First-principles data

[r²SCAN] PtHf (P4/nmm, #129): conventional cell volume = 75.55 Å³, number of atoms in the cell = 4
[AM05] Mg₃AsBi (Cmme, #67) (remark: doubtful: it relaxed to a cell whose proportions differ from the given one's by over 8%): conventional cell volume = 530.2 Å³, number of atoms in the cell = 20
[GFN1-xTB (tight binding)] rock-salt aluminum phosphide (Fm3̄m, #225): conventional cell volume (Z = 4) = 138.8 Å³
[r2SCAN+rVV10] W (tungsten): conventional cell volume = 31.34 Å³, number of atoms in the cell = 2
[SCAN] AlGaAs₂ (P3m1, #156): conventional cell volume = 91.34 Å³, number of atoms in the cell = 4
[r²SCAN] InYCs₂F₆ (Fm3̄m, #225): conventional cell volume (40 atoms) = 880.0 Å³
[r²SCAN] InYBa₂Se₅ (Cmc2₁, #36): conventional cell volume = 1095 Å³, number of atoms in the cell = 36
[r²SCAN] Sc₅Se₇ (C2/m, #12): conventional cell volume (24 atoms) = 533.3 Å³
[r²SCAN] MoScN₂ (R3̄m, #166): conventional cell volume (hexagonal axes) = 126.5 Å³, number of atoms in the cell = 12
[rev-vdW-DF2] Au₂RbCs (Fm3̄m, #225): conventional cell volume = 577.1 Å³, number of formula units Z = 4, volume per atom = 36.07 Å³
[r²SCAN] VTa₄S₈ (P6₃/mmc, #194): conventional cell volume (26 atoms) = 469.8 Å³
[r2SCAN+rVV10] SrTe (P4/nmm): conventional cell volume = 135.6 Å³, number of atoms in the cell = 4